1. CoIr$_2$NiTa$_2$Zn$_2$ (P$\bar{4}$m2): r²SCAN V$_{zz}$ at the Ta nucleus -1.74 ×10²¹ V/m², Ta-site field-gradient asymmetry parameter 0.80, abs(C$_Q$) for Ta 133 MHz, Ta NQR frequency ν$_{NQR}$ (highest line) 26.6 MHz, V$_{zz}$ at the Zn nucleus -0.16 ×10²¹ V/m², Zn-site field-gradient asymmetry parameter 0.58
2. Sc$_2$C (discandium carbide) (R$\bar{3}$m): LDA formation enthalpy -0.51 eV atom⁻¹
3. BiF$_7$Tl$_4$ (C2/m): r²SCAN+rVV10 V$_{zz}$ at the Bi nucleus 19.0 ×10²¹ V/m², Bi-site field-gradient asymmetry parameter 0.44, abs(C$_Q$) for Bi 194 MHz, Bi NQR frequency ν$_{NQR}$ (highest line) 31.8 MHz
4. C$_{18}$H$_{10}$Cl$_2$N$_2$O$_4$ (P2$_1$/c): PET-MAD-S 1.6+D3(BJ) (machine-learned potential) (remark: without LO-TO splitting) highest phonon wavenumber at q = 0 (without LO–TO splitting) 3219 cm-1